K₂LiTbCl₆ (space group #14) / r2SCAN+rVV10 / volume 25.8 Å3/atom
C30H12O4 (space group P-1), at 6 GPa / r2SCAN+rVV10 / CBM effective mass 1.84 m_0
Ni₅B₃ (space group #140) / r²SCAN (remark: metallic, and in good metals electrons carry most of the heat) / B/G 2.77 / longitudinal acoustic velocity 7.07 km s⁻¹ / S-wave velocity VS 3.49 km s⁻¹ / average sound velocity 3.92 km s⁻¹ / Debye temperature θD 573 K / amorphous limit of the lattice thermal conductivity 1.9 W/(m·K)
BaSr₃In₄ (space group #123) / r²SCAN / reflectance at 450 nm 63 % / reflectance at 550 nm 57 % / reflectance at 633 nm 59 % / reflectance at 650 nm 60 %
manganese aluminum (space group #141) / r²SCAN / plasma frequency ωp 4.63 eV / root-mean-square Fermi velocity 5.61 ×10⁵ m/s / figure of merit ρ0λ 15.5 ×10⁻¹⁶ Ω m² / minimum plasma frequency 3.52 eV / maximum plasma energy ħω_p 5.09 eV / ρλ product along the best axis 14.1 ×10⁻¹⁶ Ω m²
bixbyite In2O3 (space group Ia-3), Be on In's site / HSE06 (remark: the host may rearrange around Be_In(+1)) / trap level Et − Ev (+/0) 0.85 eV / trap depth Ec − Et (+/0) 1.75 eV
CrB-type nickel monoboride / r²SCAN / shear elastic modulus 121 GPa / elastic modulus (E) 317 GPa
Mg3ZnZr4Bi4 (space group I4mm) / optB86b-vdW / near-Fermi-level density of states (DOS, window half-width ≈ 0.4 eV) 0.460 states/eV per atom
Ba₂HgO₂Cl₂ (space group #12), in the unit cell of Sr₂HgO₂Cl₂ / PBEsol / softest optical mode frequency at q = 0 (negative if unstable) 74.76 1/cm / mean electronic dielectric constant ε∞ 3.995 / zero-frequency electronic refractive index (directional average) 1.999
BaMnGeS₄ (space group #43) / HSE06 / calculated direct band gap 3.19 eV
praseodymium orthotantalate (space group #14), absolute temperature 300 K / r²SCAN / phonon frequency below which 50% of the heat is carried for a grain size of 100 nm 78 1/cm / phonon frequency below which 90% of the heat is carried for a grain size of 100 nm 315 1/cm
GaPbIO₆ (space group #149), (112̄0) slab, 10.3 Å thin film / r²SCAN / E_vac − E_CBM 4.98 eV
Gd2NiO4 (space group I4/mmm), (101) surface / r2SCAN+U / surface formation energy 0.82 J/m²
RhCu₂Ga (space group #123) / AM05 / volume 12.5 Å3/atom
sarcopside-type Ni3(PO4)2 (space group P21/c) / r2SCAN+U / ΔE_hull 0.0 meV per atom / D_calc 4.38 g/cm^3
FeRhAs₄ (space group #10) / r²SCAN / 11 component of the elastic stiffness tensor in Voigt notation 284 GPa / 12 component of the elastic stiffness tensor in Voigt notation 117 GPa / 13 component of the elastic stiffness tensor in Voigt notation 74.9 GPa / 22 component of the elastic stiffness tensor in Voigt notation 166 GPa / 23 component of the elastic stiffness tensor in Voigt notation 46.7 GPa / 33 component of the elastic stiffness tensor in Voigt notation 347 GPa
ZrSnS4 (space group C2/c), sheet, 1 layer / LDA / CBM effective mass 0.55 m_0
ZrNb₂VN₄ (space group #10), ferromagnetic (001) planes stacked antiferromagnetically / r²SCAN / near-Fermi-level density of states (DOS, window half-width ≈ 0.4 eV) 0.499 states/eV per atom / largest atomic spin magnetic moment 1.927 μB / energy relative to the ferromagnetically initialized configuration 68.36 meV per V atom
1L-WSi₂N₄ supported on Ti₃C₂Cl₂ / r2SCAN+rVV10 with HSE06 band edges (remark: this method failed a lab check: a barrier's change between two contacts, against spectra) / ΦBn 1.876 eV / ΦBp 0.818 eV
Co₂Pt₃ (space group #12), in the unit cell of Co₂Ni₃ / r²SCAN / near-Fermi-level density of states (DOS, window half-width ≈ 0.2 eV) 0.732 states/eV per atom / spin polarization near the Fermi level -26.09 % / largest atomic spin magnetic moment 1.670 μB
Ba₃Al(BO₃)₃ (space group #148), K(Ba) center / HSE06 (remark: further charges may be stable) / trap level Et − Ev (0/-) 0.62 eV / trap depth Ec − Et (0/-) 5.72 eV
Sc₂IrSn (space group #123) / r²SCAN / 11 component of the elastic stiffness tensor in Voigt notation 205 GPa / 12 component of the elastic stiffness tensor in Voigt notation 48.6 GPa / 13 component of the elastic stiffness tensor in Voigt notation 75.1 GPa / 33 component of the elastic stiffness tensor in Voigt notation 125 GPa / 44 component of the elastic stiffness tensor in Voigt notation 35.8 GPa / 66 component of the elastic stiffness tensor in Voigt notation 38.0 GPa
Ti₄AuC₂Sb (space group #187) / r²SCAN / formation energy from the elements -0.74 eV/atom
YPd₂Sn (space group #194) / r²SCAN / Y 4d orbital occupancy per atom 1.9 / occupied Y 4d band center relative to the Fermi level -2.53 eV / Pd 4d orbital occupancy per atom 9.3 / occupied Pd 4d band center relative to the Fermi level -3.29 eV / Sn 5s orbital occupancy per atom 1.4 / occupied Sn 5s band center relative to the Fermi level -7.90 eV
HgCdTe₂ (space group #55) / a fit to the RPA's screening (on r2SCAN's bands) / inverse screening radius 1.15 Å⁻¹
calcium pentafluoroaluminate (space group #71) / r2SCAN + SOC / valence-band spin splitting 0.00 meV / VB spin-splitting coefficient α 0.00 eV Å / conduction band spin-splitting energy 0.00 meV / spin-splitting parameter α of the conduction band 0.00 eV Å
nickel orthovanadate (space group #64) / PBE+U / formation energy from the elements -1.88 eV/atom
Ti₂RhNi₈ (space group #12) / HSE06 / calculated electronic band gap 0.00 eV
Nd₄GaSbS₉ (space group #41) / r²SCAN / Sb NQCC (absolute value) 343 MHz / maximum antimony nuclear quadrupole resonance (NQR) frequency 95.6 MHz
InVF₆ (space group #225) / r2SCAN+U / D_calc 3.61 g/cm^3
UCo4B4 (space group P42/nmc) / r²SCAN / interband imaginary permittivity ε″ at 3 eV 16 / interband imaginary permittivity ε″ at 5 eV 8.9
calcium peroxide (space group #15) / r2SCAN+rVV10 / formation energy from the elements -2.22 eV/atom; vs observed: CaO2 (I4/mmm): formation enthalpy -652.7 kJ/mol (298 K)